| Compound | Symmetry | Case | Functional | Remark | Calculated band gap [eV] | experiment |
|---|---|---|---|---|---|---|
| Ca2H3I | P-3m1, #164 | - | HSE | - | 2.38 | - |
| BiSn2LaO6 | R-3, #148 | - | HSE06@PBE | doubtful: the k-points may have missed a band edge, or a crossing of bands | 2.19 | - |
| BiNb2S6 | C2/m, #12 | ε_biax = -0.5% in the (001) plane | HSE | - | 0.00 | - |
| Nb2Se5 | Pmmn | - | HSE06+D3(BJ) | - | 0.77 | - |
| Sr4NiRuO8 | Cmmm | - | HSE | - | 1.16 | - |
| LaGdZr2O7 | Imma | - | HSE | - | 5.09 | - |
| In2ScGaN4 | Cm, #8 | - | GGA-PBEsol | - | 1.07 | - |
| SnY3Se2 | Immm, #71 | - | r2SCAN+rVV10 | - | 0.00 | - |
| Al2PAsO8 | Cmmm, #65 | shear strain of +1.2% between the [001] and [100] directions | HSE | - | 4.13 | - |
| Cd4S3Te | P3m1, #156 | - | LDA | - | 0.00 | - |
| VMgKBr6 | C2/c, #15 | - | HSE | - | 2.64 | - |
| CrOCl | Pmmn, #59 | - | r2SCANh | - | 2.88 | band gap = 2.8 eV (bulk) |